intermetallic ZrTiZnIn in P4mm, tetragonal by PBEsol+DMFT -> electronic specific heat coefficient 10.848 mJ/(mol K²)
intermetallic MoCoNi$_{3}$ in Cm, monoclinic by DFT (r2SCAN) -> E above hull 66 meV atom⁻¹, E$_{coh}$ per atom 4.84 eV per atom, DOS(E$_{F}$) 0.83 per eV per atom, Sommerfeld constant without mass enhancement 9.75 mJ/(mol K²), mass density 9.60 g/cm³
MgGeN$_{2}$ in I$\bar{4}$2d, tetragonal by DFT (r2SCAN) -> vibrational entropy S$_{vib}$ at T = 50 K 1.6 J/(mol K), vibrational entropy S$_{vib}$ at T = 100 K 9.6 J/(mol K), vibrational entropy S$_{vib}$ at T = 200 K 32.8 J/(mol K), vibrational entropy S$_{vib}$ at T = 298 K 56.4 J/(mol K), vibrational entropy S$_{vib}$ at T = 600 K 112.4 J/(mol K), vibrational entropy S$_{vib}$ at T = 1000 K 160.0 J/(mol K)
MgZr$_{8}$Al$_{2}$Pb$_{3}$SnN$_{4}$ in Pm, monoclinic by r2SCAN, harmonic, at constant volume -> C$_{v}$ (r2SCAN, harmonic, T = 298 K) 420 J/(mol K)
intermetallic V$_{4}$AuAl$_{3}$ in Immm, orthorhombic by DFT (r2SCAN) -> E$_{coh}$ per atom 4.35 eV per atom, DOS(E$_{F}$) 0.57 per eV per atom, Sommerfeld constant without mass enhancement 10.72 mJ/(mol K²), mass density 6.89 g/cm³, DFT+SOC formation energy -0.253 eV per atom
Zr3Fe8Al in P3m1 by DFT (r2SCAN) -> E above hull 30 meV atom⁻¹, E$_{coh}$ per atom 5.01 eV per atom, DOS(E$_{F}$) 0.47 per eV per atom, Sommerfeld constant without mass enhancement 13.3 mJ/(mol K²), mass density 7.20 g/cm³
intermetallic Sr$_{2}$Pt$_{2}$Zn$_{15}$ in R$\bar{3}$m, rhombohedral by DFT (r2SCAN) -> E above hull 67 meV atom⁻¹, E$_{coh}$ per atom 2.26 eV per atom, DOS(E$_{F}$) 0.26 per eV per atom, Sommerfeld constant without mass enhancement 11.4 mJ/(mol K²), mass density 8.20 g/cm³, DFT+SOC formation energy -0.300 eV per atom
intermetallic Ag$_{5}$Au$_{2}$Zn$_{5}$ in C2/m, monoclinic by DFT (r2SCAN) -> E above hull 25 meV atom⁻¹, E$_{coh}$ per atom 2.47 eV per atom, DOS(E$_{F}$) 0.24 per eV per atom, Sommerfeld constant without mass enhancement 6.7 mJ/(mol K²), mass density 10.93 g/cm³, DFT+SOC formation energy -0.093 eV per atom
intermetallic AgAuIn$_{4}$ in P4/mmm, tetragonal by DFT (r2SCAN) -> E above hull 4 meV atom⁻¹, E$_{coh}$ per atom 2.83 eV per atom, DOS(E$_{F}$) 0.32 per eV per atom, Sommerfeld constant without mass enhancement 4.56 mJ/(mol K²), mass density 8.86 g/cm³, DFT+SOC formation energy -0.193 eV per atom
magnesium ruthenium silicide MgRu$_{2}$Si$_{2}$ in P4/mbm, tetragonal by DFT (r2SCAN) -> E above hull 32 meV atom⁻¹, E$_{coh}$ per atom 5.27 eV per atom, DOS(E$_{F}$) 0.33 per eV per atom, Sommerfeld constant without mass enhancement 3.85 mJ/(mol K²), mass density 6.82 g/cm³
SrCu2Al9 in I41/amd by DFT (r2SCAN) -> E above hull 58 meV atom⁻¹, E$_{coh}$ per atom 3.65 eV per atom, DOS(E$_{F}$) 0.36 per eV per atom, Sommerfeld constant without mass enhancement 10.2 mJ/(mol K²), mass density 3.70 g/cm³
Cs2NiCl5 in P4/mmm by harmonic phonons (r2SCAN, with PBEsol+U's Born charges) -> first phonon band gap edge ratio from r2SCAN (upper/lower, 1 when there is no gap) 1.1, zero-point energy (ZPE) calculated with r2SCAN 26.4 meV atom⁻¹, DFT (r2SCAN) vibrational entropy at T = 298 K 324.0 J/(mol K), C$_{v}$ (r2SCAN, harmonic, T = 298 K) 189.6 J/(mol K)
intermetallic Ti$_{6}$Nb$_{3}$Zn in P2$_{1}$/m, monoclinic by DFT (r2SCAN) -> E above hull 59 meV atom⁻¹, E$_{coh}$ per atom 4.88 eV per atom, DOS(E$_{F}$) 0.93 per eV per atom, Sommerfeld constant without mass enhancement 22.0 mJ/(mol K²), mass density 6.07 g/cm³
LaYSeS in R3m by DFT (r2SCAN) -> E above hull 6 meV atom⁻¹, E$_{coh}$ per atom 5.64 eV per atom, DOS(E$_{F}$) 0.40 per eV per atom, Sommerfeld constant without mass enhancement 3.76 mJ/(mol K²), mass density 5.70 g/cm³
In2GaF5 in C2/c by r2SCAN+rVV10 -> heat capacity at 50 K and constant volume 61.6 J/(mol K), heat capacity at 100 K and constant volume 108.8 J/(mol K), heat capacity at 200 K and constant volume 156.8 J/(mol K), heat capacity at 298 K and constant volume 176.0 J/(mol K), heat capacity at 600 K and constant volume 192.8 J/(mol K), heat capacity at 1000 K and constant volume 196.8 J/(mol K)
γ-Li$_{3}$VO$_{4}$ by DFT (r2SCAN) -> heat capacity at 50 K and constant volume 12.0 J/(mol K), heat capacity at 100 K and constant volume 44.0 J/(mol K), heat capacity at 200 K and constant volume 105.6 J/(mol K), heat capacity at 298 K and constant volume 140.8 J/(mol K), heat capacity at 600 K and constant volume 180.0 J/(mol K), heat capacity at 1000 K and constant volume 192.0 J/(mol K)